At the MS2 level, Tl2ClBr in R-3m shows a unit-cell volume (hexagonal axes, 12 atoms) of 413.8 Å³.
At the HSE level, orthorhombic BaPbZr2O6 in Amm2 shows a volume of the conventional unit cell of 293.4 Å³, a number of formula units Z of 2 and a volume per atom of 14.67 Å³.
According to MACE-MPA-0 (machine-learned potential), rhombohedral BaCrF6 in R-3m has a unit cell volume (hexagonal axes, 24 atoms) of 365.2 Å³ and a volume per atom of 15.22 Å³.
According to PET-OMat-S (machine-learned potential), orthorhombic scandium sesquisulfide in Fddd has a unit cell volume (80 atoms) of 1720 Å³.
At the GGA-PBE level, monoclinic PtNiGe in Pm shows a cell volume (Z = 4) of 173.3 Å³.
According to MACE-MPA-0+D3(BJ) (machine-learned potential), tetragonal MgZn5O6 in P-4m2 has a conventional cell volume of 178.9 Å³ and a number of formula units Z of 1.
According to HSE, La2Sc2HfZrPt4 in C222 has a unit cell volume of 460.3 Å³ and a number of formula units Z of 2.
At the rev-vdW-DF2 level, orthorhombic antimony(III) sulfide shows a unit cell volume (20 atoms) of 484.7 Å³.
At the SevenNet-0 (machine-learned potential) level, monoclinic copper germanium selenide in Cc shows a volume of the conventional unit cell of 533.7 Å³, a number of formula units Z of 4 and a volume per atom of 22.24 Å³.
At the r²SCAN level, tetragonal SrAg2GeS4 in I-42m shows a unit cell volume (Z = 2) of 360.6 Å³ and a volume per atom of 22.54 Å³.
At the MACE-MPA-0 (machine-learned potential) level, TiCo5 in Cmmm shows a volume of the conventional unit cell of 138.6 Å³, a number of atoms in the cell of 12 and a volume per atom of 11.55 Å³.
According to r2SCAN+rVV10, monoclinic TlBeF3 in P2_1/m has a unit cell volume of 305.4 Å³, a number of atoms in the cell of 20 and a volume per atom of 15.27 Å³.